PbAsO3Cl (space group P-3) by HSE06+D3 → calculated bandgap energy 3.77 eV
Al2PAs (space group R3m) by r2SCAN meta-GGA → calculated bandgap energy 1.75 eV